Computed values

cobalt palladium germanide (CoPdGe₄) (R-3m) | r²SCAN | energy above hull 101 meV/atom | cohesive energy 4.13 eV/atom | states at Fermi level 0.31 per eV per atom | unenhanced Sommerfeld coefficient 4.44 mJ/(mol K²) | density 7.75 g/cm³
CeNiGa intermetallic (P-62m) | r²SCAN, harmonic, at constant volume | harmonic heat capacity at 298 K by r2SCAN 72.0 J/(mol K)
MgFeV(P2O7)2 (P1) | r²SCAN+U | isochoric heat capacity (50 K) 40 J/(mol K) | isochoric heat capacity (100 K) 124 J/(mol K) | isochoric heat capacity (200 K) 252 J/(mol K) | isochoric heat capacity (298 K) 332 J/(mol K) | isochoric heat capacity (600 K) 447 J/(mol K) | isochoric heat capacity (1000 K) 491 J/(mol K)
Sr2FePdO6 (R-3) | r²SCAN+U | energy above hull 37 meV/atom | states at Fermi level 0.45 per eV per atom | unenhanced Sommerfeld coefficient 10.6 mJ/(mol K²) | density 5.97 g/cm³
BC9N2 (Cm) | r²SCAN+U+rVV10, harmonic, at constant volume | harmonic heat capacity at 298 K by r2SCAN+U 107 J/(mol K)
Co₂Ag₂Cu intermetallic, slab model of the (001) surface, around 11 Å in thickness, indices relative to the ordered structure's axes | PBEsol+DMFT | electronic heat capacity coefficient γ 115.60 mJ/(mol K²)
La₆Ru₂IrAu intermetallic (R3) | r²SCAN | energy above hull 77 meV/atom | cohesive energy 5.15 eV/atom | states at Fermi level 0.49 per eV per atom | unenhanced Sommerfeld coefficient 11.6 mJ/(mol K²) | density 7.74 g/cm³ | formation energy with spin-orbit coupling -0.464 eV/atom
dysprosium platinum antimonide (DyPtSb) (F-43m) | r²SCAN | isochoric heat capacity (50 K) 33.3 J/(mol K) | isochoric heat capacity (100 K) 58.8 J/(mol K) | isochoric heat capacity (200 K) 70.2 J/(mol K) | isochoric heat capacity (298 K) 72.6 J/(mol K) | isochoric heat capacity (600 K) 74.4 J/(mol K) | isochoric heat capacity (1000 K) 74.7 J/(mol K)
SrAg₃Sn intermetallic (Cm) | r²SCAN | energy above hull 97 meV/atom | cohesive energy 2.98 eV/atom | states at Fermi level 0.36 per eV per atom | unenhanced Sommerfeld coefficient 4.20 mJ/(mol K²) | density 7.13 g/cm³ | formation energy with spin-orbit coupling -0.249 eV/atom
scandium nickel ruthenium phosphide (ScNiRuP₂) (I-4m2) | r²SCAN | energy above hull 90 meV/atom | cohesive energy 5.30 eV/atom | states at Fermi level 0.59 per eV per atom | unenhanced Sommerfeld coefficient 6.90 mJ/(mol K²) | density 6.45 g/cm³
Mg₂Ag₅Au₅ intermetallic (C2/m) | r²SCAN | energy above hull 40 meV/atom | cohesive energy 3.13 eV/atom | states at Fermi level 0.25 per eV per atom | unenhanced Sommerfeld coefficient 7.1 mJ/(mol K²) | density 12.53 g/cm³ | formation energy with spin-orbit coupling -0.221 eV/atom
thallium lutetium telluride (TlLuTe₂) (R-3m) | r²SCAN+rVV10 | vibrational entropy (50 K) 47.2 J/(mol K) | vibrational entropy (100 K) 100.8 J/(mol K) | vibrational entropy (200 K) 165.2 J/(mol K) | vibrational entropy (298 K) 204.0 J/(mol K) | vibrational entropy (600 K) 273.2 J/(mol K) | vibrational entropy (1000 K) 324.0 J/(mol K)
La₂Cu₄Zn₅ intermetallic (Fmmm) | r²SCAN | energy above hull 26 meV/atom | cohesive energy 3.08 eV/atom | states at Fermi level 0.43 per eV per atom | unenhanced Sommerfeld coefficient 11.1 mJ/(mol K²) | density 7.38 g/cm³
Ta2N (P-31m) | r²SCAN, harmonic | ratio of the lowest phonon gap's upper edge to its lower (1 if there is no gap) by r2SCAN 2.17 | zero-point energy by r2SCAN 55.0 meV per atom | vibrational entropy at 298 K by r2SCAN 75.0 J/(mol K) [observed: Ta2N (hexagonal): standard entropy = 74.5 J/(mol K) (298 K)]
Hf4MnPd (P4/mmm) | r²SCAN | energy above hull 58 meV/atom | cohesive energy 5.71 eV/atom | states at Fermi level 0.88 per eV per atom | unenhanced Sommerfeld coefficient 12.54 mJ/(mol K²) | density 12.37 g/cm³ | formation energy with spin-orbit coupling -0.251 eV/atom
YCoNi₃Sn₆ intermetallic (Cm), (001) biaxial strain, ε∥ = -3%, ε⊥ = 0 | PBEsol+DMFT | electronic heat capacity coefficient γ 17.93 mJ/(mol K²)
amorphous silicon-nitrogen-hydrogen (55 at.% Si, 8 at.% N and 37 at.% H, ρ = 2.264 g/cm³) | r²SCAN+rVV10 (remark: a learned potential made the glass) | vibrational entropy at 300 K 1.62 k_B per atom | zero-point energy 127 meV/atom
NiAs-type CoS (P63/mmc), (10-10) surface, 5.7 Å film | PBEsol+DMFT | electronic heat capacity coefficient γ 9.130 mJ/(mol K²)
Re₂Al intermetallic (I4/mmm) | r²SCAN | energy above hull 0.0 meV/atom | cohesive energy 6.53 eV/atom | states at Fermi level 0.46 per eV per atom | unenhanced Sommerfeld coefficient 3.24 mJ/(mol K²) | density 15.57 g/cm³ | formation energy with spin-orbit coupling -0.268 eV/atom
barium palladium aluminum germanide (Ba₂Pd₆AlGe) (C2/m) | r²SCAN | energy above hull 73 meV/atom | cohesive energy 4.28 eV/atom | states at Fermi level 0.36 per eV per atom | unenhanced Sommerfeld coefficient 8.6 mJ/(mol K²) | density 7.68 g/cm³
Co₄CuSn₅ intermetallic (P4/mmm) | PBEsol+DMFT | electronic heat capacity coefficient γ 39.68 mJ/(mol K²)
Ba2ZnGa5 (Cmcm) | r²SCAN | energy above hull 59 meV/atom | cohesive energy 2.91 eV/atom | states at Fermi level 0.27 per eV per atom | unenhanced Sommerfeld coefficient 5.04 mJ/(mol K²) | density 5.63 g/cm³
RuPt (P-6m2) | PBEsol+DMFT | electronic heat capacity coefficient γ 8.206 mJ/(mol K²)
S₅SbScSn (P2₁/m) | PET-MAD, harmonic, on a structure that the potential relaxed and DFT didn't | ratio of the lowest phonon gap's upper edge to its lower (1 if there is no gap) by a learned potential 1 | zero-point energy by a learned potential 37.2 meV per atom | vibrational entropy at 298 K by a learned potential 248.8 J/(mol K)
cesium sodium manganese chloride (Cs₃NaMn₂Cl₉) (P-3m1) | r²SCAN+U+rVV10 | energy above hull 0.0 meV/atom | states at Fermi level 0.15 per eV per atom | unenhanced Sommerfeld coefficient 5.4 mJ/(mol K²) | density 3.54 g/cm³
HfZr₆In₅ intermetallic (P2/m) | r²SCAN | energy above hull 33 meV/atom | cohesive energy 4.72 eV/atom | states at Fermi level 0.80 per eV per atom | unenhanced Sommerfeld coefficient 22.7 mJ/(mol K²) | density 8.13 g/cm³ | formation energy with spin-orbit coupling -0.352 eV/atom
cobalt arsenide (Co₅As) (Cmmm) | PBEsol+DMFT | electronic heat capacity coefficient γ 61.86 mJ/(mol K²)
copper tungsten oxide (Cu₄W₅O₁₇) (P-1) | r²SCAN, harmonic | ratio of the lowest phonon gap's upper edge to its lower (1 if there is no gap) by r2SCAN 1.02 | zero-point energy by r2SCAN 66.7 meV per atom | vibrational entropy at 298 K by r2SCAN 588 J/(mol K)
CrFe₅Al₆ intermetallic (Cmmm) | r²SCAN | energy above hull 35 meV/atom | cohesive energy 4.24 eV/atom | states at Fermi level 0.50 per eV per atom | unenhanced Sommerfeld coefficient 14.2 mJ/(mol K²) | density 5.24 g/cm³
iridium copper oxide (IrCuO₄) (Cmmm) | PBEsol+DMFT | electronic heat capacity coefficient γ 4.650 mJ/(mol K²)
molybdenum antimonide (Mo₂Sb₃) (R-3c) | PBEsol+DMFT | electronic heat capacity coefficient γ 15.435 mJ/(mol K²)
O₆RuSbSn (P4₂nm) | r²SCAN | vibrational entropy (50 K) 5.4 J/(mol K) | vibrational entropy (100 K) 30.6 J/(mol K) | vibrational entropy (200 K) 93.6 J/(mol K) | vibrational entropy (298 K) 151.2 J/(mol K) | vibrational entropy (600 K) 282.6 J/(mol K) | vibrational entropy (1000 K) 391.5 J/(mol K)